{"formula": "ZrAs2O7", "sg": "P21", "xc": "DD-r²SCANH with spin-orbit coupling", "DD-r²SCANH direct–fundamental gap difference E_g,dir − E_g [eV]": 0.10}
{"formula": "sodium aluminate (NaAlO2)", "sg": "Cm", "xc": "DD-r²SCANH", "DD-r²SCANH direct–fundamental gap difference E_g,dir − E_g [eV]": 0.13}
{"formula": "LuHO", "sg": "F-43m", "xc": "DD-r²SCANH with spin-orbit coupling", "DD-r²SCANH direct–fundamental gap difference E_g,dir − E_g [eV]": 0.55}
{"formula": "RhSiSe", "sg": "P21/c", "xc": "DD-r²SCANH with spin-orbit coupling", "DD-r²SCANH direct–fundamental gap difference E_g,dir − E_g [eV]": 0.12}